Simulation summary

Task: estimate the r2SCAN+rVV10 result for a film of fcc Cu(111) on C15 ScNi$_2$(111).
Answer: separation work 3.89 J/m^2, minimum interfacial distance 2.45 Å and contact potential V$_c$ 0.36 eV

Task: estimate the r2SCAN+rVV10 result for a film of α-Ga(111) on tetragonal NbAs(101).
Answer: separation work 2.25 J/m^2, minimum interfacial distance 2.52 Å and contact potential V$_c$ -0.120 eV

Task: estimate the r2SCAN+rVV10 result for Fm-3m CrN(100) on C2/c CaGa4O7(100).
Answer: separation work 2.27 J/m^2, minimum interfacial distance 1.97 Å and potential step due to the interface dipole -1.34 eV

Task: estimate the r2SCAN+rVV10 result for a film of tetragonal Nb$_5$Se$_4$(100) on cubic GeTe(110) (remark: this method failed a lab check: work of separation).
Answer: separation work 0.30 J/m^2

Task: estimate the r2SCAN+rVV10 result for Pt$_3$Sn(111) on top of SiO$_2$(0001) (quartz type) (remark: this method failed a lab check: a work of adhesion's change between two substrates).
Answer: ideal work of separation (W$_{sep}$) 0.35 J/m^2, W$_{ad}$ (capped at 2γ_metal) 0.35 J/m^2 and equilibrium contact angle 143 degrees

Q: What does r2SCAN+rVV10 give for a film of rhombohedral PtTe(0001) on hexagonal Nb$_2$GaC(0001)?
A: The separation work is 2.53 J/m^2, the minimum interfacial distance is 2.69 Å and the contact potential V$_c$ is 0.09 eV.

Task: estimate the r2SCAN+rVV10 result for Pca21 ZrO2(100) on Pna21 MgSiN2(010).
Answer: separation work 3.38 J/m^2, minimum interfacial distance 1.66 Å and potential step due to the interface dipole 1.07 eV

Task: estimate the r2SCAN+rVV10 result for a film of cubic CdTe(110) on cubic ZrO$_2$(110).
Answer: separation work 0.65 J/m^2, minimum interfacial distance 2.10 Å and potential step due to the interface dipole 1.41 eV

Task: estimate the r2SCAN+rVV10 result for Ba(110) on top of wurtzite-structured AlN(10−10) (remark: this method failed its lab check).
Answer: ideal work of separation (W$_{sep}$) 1.53 J/m^2, W$_{ad}$ (capped at 2γ_metal) 0.80 J/m^2 and equilibrium contact angle 0 degrees

Q: What does r2SCAN+rVV10 give for Re(0001) on top of Ga-terminated 211 MAX-structured Ti$_2$GaC(0001)?
A: The ideal work of separation (W$_{sep}$) is 4.03 J/m^2, the W$_{ad}$ (capped at 2γ_metal) is 4.03 J/m^2, the equilibrium contact angle is 75 degrees and the interface distance d$_{int}$ is 2.18 Å.

Q: What does r2SCAN+rVV10 give for a film of cubic BAs(110) on orthorhombic BiVO$_4$(010)?
A: The separation work is 0.981 J/m^2, the minimum interfacial distance is 1.43 Å and the potential step due to the interface dipole is 0.272 eV.

Q: What does r2SCAN+rVV10 give for Pm-3m ThTe(110) on P21/m MoTe2(001)?
A: The separation work is 1.11 J/m^2, the minimum interfacial distance is 3.14 Å and the contact potential V$_c$ is -2.13 eV.

Task: estimate the r2SCAN+rVV10 result for P42/nmc HfO2(001) on I-42m Cu2CdGeSe4(001).
Answer: separation work 0.39 J/m^2, minimum interfacial distance 2.07 Å and potential step due to the interface dipole -0.44 eV

Q: What does r2SCAN+rVV10 give for P63mc AlN(10-10) on Fm-3m NaI(100)?
A: The separation work is 0.43 J/m^2, the minimum interfacial distance is 2.47 Å and the potential step due to the interface dipole is 0.64 eV.

Task: estimate the r2SCAN+rVV10 result for a film of cubic LaS(100) on tetragonal CoPt(001).
Answer: separation work 2.63 J/m^2, minimum interfacial distance 2.81 Å and contact potential V$_c$ -3.27 eV

Task: estimate the r2SCAN+rVV10 result for a film of rhombohedral Pt$_3$Te$_4$(0001) on tetragonal BaNb$_7$O$_9$(001).
Answer: separation work 0.89 J/m^2, minimum interfacial distance 3.37 Å and contact potential V$_c$ 3.60 eV